Simulation summary

formula	space group	case	theory	remark	result
Zn5CdTe6	P31m	-	r2SCAN+D3(BJ)-ATM+SOC	-	mean atomic volume 29 Å³ per atom
SrCaZn2F8	#82	(112) slab, terminated by F over F and F, from the bulk band edges	r2SCAN	-	surface EA 3.1 eV
Be2PdBr6	#53	-	optB86b-vdW	-	calculated energy band gap 1.4 eV
ErCd2	#191	-	r2SCAN	-	density of states at the Fermi level 0.62 per eV per atom
indium(I) tetrafluoroborate	#31	n-type carriers	HSE06 with spin–orbit coupling	-	highest power factor normalised by the relaxation time at 300 K 14 ×10¹⁰ W/(m K² s); highest power factor normalised by the relaxation time at 600 K 38 ×10¹⁰ W/(m K² s); highest power factor normalised by the relaxation time at 900 K 60 ×10¹⁰ W/(m K² s)
langbeinite-type Rb2Cd2Be3F12	-	-	r2SCAN shifted to the HSE06 gap	-	absorption threshold for vertical transitions at α = 10 μm⁻¹ 8.56 eV; coefficient of direct absorption for 589 nm light 0.00 per μm; photovoltaic efficiency limit of a 0.5 μm film from direct optical transitions 0.0 %
Sr6N3Br2Cl	#164	-	r2SCAN with spin–orbit coupling	-	hole-band spin splitting 0.00 meV; linear spin-splitting coefficient for holes 0.00 eV Å; spin splitting Δ_CB 0.00 meV; conduction-band spin-splitting constant α 0.00 eV Å
Ti6Ru7Al16	#225	-	r2SCAN	has imaginary modes; without LO-TO splitting	highest-frequency Γ mode without LO–TO splitting 401 cm⁻¹
non-crystalline TaZr (atomic ratio Ta:Zr = 63:37)	-	-	r2SCAN	a learned potential made the glass; some cells are partly ordered; this method failed its lab check	κ_total(600 K) 11.2 W/mK
Ca2FeAgO6	#148	-	PBEsol	-	lowest q = 0 optical phonon frequency ν_opt (minus sign if imaginary) 47.41 cm⁻¹
Li6Sr3Ta2O11	#51	-	r2SCAN	-	electron effective mass along [010] 1.2 m_0; electron effective mass m_e* along the a direction 1.3 m_0; electron effective mass along the c axis 1.8 m_0
Pd2Ge3	#62	(001) slab, slab thickness = 9.5 Å	r2SCAN	-	workfunction 4.6 eV
Ca3YO4	Cmmm	-	r2SCAN	-	theoretical density 4.13 g/cm^3; decomposition energy (negative if stable) 71 meV/atom; crystal binding energy relative to isolated atoms 5.87 eV atom⁻¹; N(E_F) 0.19 per eV per atom
Ag2HgGeS4	#7	Hg antisite on the Ge site (Hg_Ge)	r2SCAN with HSE06 band edges	-	charge-state transition level (2-/0) referenced to the VBM 0.92 eV; charge-state transition level (2-/0) under the CBM 0.62 eV
VNi2/c-BN (110) interface	-	-	r2SCAN with HSE06 band edges	this method failed its lab check	n-SBH 2.94 eV; p-SBH 2.84 eV
Lu3Ru2Zn4	#12	-	r2SCAN+SOC	-	mean atomic volume 18 Å³ per atom
CaTi2O4	#63	interstitial O diffusion, ion charge: -2, path: the easiest	HSE06 on a learned potential's paths	-	E_mig 0.37 eV
Na3Ce2PaSe6	#12	-	r2SCAN+rVV10	-	calculated energy band gap 0.0 eV
C22H24N2O8	#2	-	r2SCAN+rVV10	-	C44 4.1 GPa; C55 22.4 GPa; C66 10.1 GPa; C14 1.1 GPa; C15 -10.3 GPa; C16 6.2 GPa
Mg2SnSiAs4	I-4	electrons	r2SCAN with spin–orbit coupling	-	maximum power factor per unit relaxation time (PF/τ) for Seebeck magnitudes ≥ 100 μV/K at 300 K 8.4 ×10¹⁰ W/(m K² s); maximum power factor per unit relaxation time (PF/τ) for Seebeck magnitudes ≥ 100 μV/K at 600 K 35 ×10¹⁰ W/(m K² s)
Ni5ZnAl2	#139	-	r2SCAN	-	width of the hyperbolic region 0.00 eV; mean imaginary part of the interband dielectric function from 800 to 2500 nm 36
Pt12In3Ge	#123	-	r2SCAN	-	reflectivity (450 nm) 60 %; reflectivity (550 nm) 68 %; reflectivity (633 nm) 63 %; reflectivity (650 nm) 62 %
dizirconium trioxide	#115	-	r2SCAN	-	RMS Fermi velocity v_F,rms 3.69 10⁵ m/s; plasma frequency along the a axis 2.26 eV; ω_p (E ∥ b) 2.26 eV; plasma energy along the c direction 1.56 eV
tetragonal TiAl3 (001)/hexagonal HfB2 (0001), coincidence cell 3	-	-	r2SCAN+rVV10	-	interface separation energy 5.40 J m-2; shortest interatomic distance across the interface 2.25 Å; junction contact potential -1.85 eV